{"compound": "AgTe3", "space_group": "No. 229", "method": "r²SCAN+rVV10", "plasma energy along the a direction [eV]": 6.58, "unscreened plasma frequency along b [eV]": 6.58, "c-axis plasma energy ħω_p [eV]": 6.58, "max. eigenvalue of the ω_p tensor [eV]": 6.58}